Calculated properties

Compound; Space group; Theory; Remark; Result
Ni2 Sn1 Ta2; Cmmm, no. 65; PET-OMat-S (machine-learned potential); -; "unit-cell volume 156.8 Å³; number of atoms in the cell 10"
Sr3SiO; Imma; hybrid DFT (HSE06); -; "unit-cell volume 512.0 Å³; number of formula units Z 4"
fluorite-type chromium dihydride; -; DFT (LDA); not the ground state; "unit-cell volume (12 atoms) 64.48 Å³; volume per atom 5.373 Å³"
C2 Mo1 Zr1; P4/mmm, no. 123; revPBE; -; unit-cell volume (4 atoms) 46.65 Å³
As1 Fe2 Ga1; P21, no. 4; PET-OMat-S (machine-learned potential); -; "unit-cell volume 102.8 Å³; number of atoms in the cell 8"
hafnium titanate; I-4m2, no. 119; PET-OMAD-S (machine-learned potential); -; "unit-cell volume 150.8 Å³; number of atoms in the cell 12"
Bi1 Se6 Tl1 Zr2; R-3, no. 148; DFT (r2SCAN); -; "unit-cell volume (hexagonal axes) 1004 Å³; number of atoms in the cell 30; volume per atom 33.45 Å³"
gamma-CuTi-type TiAg; -; DFT (PBEsol); -; "unit-cell volume 66.46 Å³; number of formula units Z 2; volume per atom 16.61 Å³"
Al1 As5 Ga4; I-4, no. 82; PBE+D3; -; "unit-cell volume 471.9 Å³; number of formula units Z 2"
C2 In2 Ta1 Zr3; P3m1, no. 156; hybrid DFT (HSE06); -; "unit-cell volume (8 atoms) 139.5 Å³; volume per atom 17.44 Å³"
rock-salt HfC; Fm-3m; DFT (r2SCAN); -; "unit-cell volume 99.94 Å³; number of atoms in the cell 8"
Sc2Zr3Co13; P3m1; DFT (r2SCAN); -; "unit-cell volume 241.7 Å³; number of atoms in the cell 18"
Ge1 O4 Si1; C2/c, no. 15; rigid-ion Morse (force field); -; "unit-cell volume 620.0 Å³; number of formula units Z 8; volume per atom 12.92 Å³"
Pd2Cd3; P-3m1; hybrid DFT (HSE06); -; "unit-cell volume 99.96 Å³; number of formula units Z 1"
Al1 In1 S3; R3c, no. 161; MACE-MPA-0 (machine-learned potential); -; "unit-cell volume (hexagonal axes) 595.3 Å³; number of atoms in the cell 30"
Ga2 Pd2 Sc1 Zn1; P-3m1, no. 164; PET-OMat-S (machine-learned potential); -; "unit-cell volume (Z = 1) 98.35 Å³; volume per atom 16.39 Å³"